LaMg2In2 [P4/nmm] by r2SCAN => reflection dip wavelength λ_dip 390 nm, R_min at the reflectivity dip 54 %
YNi2In3 [P6/mmm] by r2SCAN => reflection dip wavelength λ_dip 740 nm, R_min at the reflectivity dip 43 %
La3Mg2Pd4 [C2/m] by r2SCAN => reflection dip wavelength λ_dip 430 nm, R_min at the reflectivity dip 42 %
NbV3C2As2 [P3m1] by r2SCAN => reflection dip wavelength λ_dip 410 nm, R_min at the reflectivity dip 41 %
Mg2ScNb3N6 [C2/m] by r2SCAN => reflection dip wavelength λ_dip 480 nm, R_min at the reflectivity dip 25 %
Ba4SrBi3O12 [C2/m] by r2SCAN => reflection dip wavelength λ_dip 460 nm, R_min at the reflectivity dip 13 %
Nb4Al2CN [P-3m1] by r2SCAN => reflection dip wavelength λ_dip 480 nm, R_min at the reflectivity dip 44 %
Pd2ZnAl4 [P4/mmm] by r2SCAN => reflection dip wavelength λ_dip 650 nm, R_min at the reflectivity dip 48 %